HSE06 run on monoclinic TlRb₂CO₃F (space group P2₁/m) (remark: doubtful: the cell and its end members may not have kept one structure) finished: energy of mixing ΔE_mix (reference states: Tl₃CO₃F and Rb₃CO₃F, both in space group P63/m) = -15.26 meV per atom